Calculated properties

Within DFT (PBEsol), TiCo2Sn intermetallic (I4/mmm) is found to have a unit cell volume of 108.3 Å³ and a number of formula units Z of 2.
Cd2AsH (P4/mmm) was studied in DFT (PBEsol), where its unit cell volume (4 atoms) equals 71.76 Å³.
Within PET-OMat-S (machine-learned potential), MgZrCo4 intermetallic (F-43m) is found to have a unit cell volume (24 atoms) of 321.3 Å³.
Within r2SCAN meta-GGA, CaLa2F8 (C2/m) is found to have a unit cell volume (Z = 2) of 295.5 Å³.
HfTi3CN2 (P1) was studied in GFN1-xTB (tight binding), where its unit cell volume (Z = 2) equals 155.4 Å³.
LuCoC (lutetium cobalt carbide) (P4/mmm) was studied in r2SCAN meta-GGA, where its unit cell volume equals 42.81 Å³ and its number of formula units Z equals 1.
Within r2SCAN+U, CuMg4O5 (copper magnesium oxide) (C2/m) is found to have a unit cell volume of 186.8 Å³ and a number of atoms in the cell of 20.
indium antimonide (InSb) (Immm) was studied in DFT (PBE), where its unit cell volume (Z = 2) equals 113.9 Å³ and its volume per atom equals 28.48 Å³.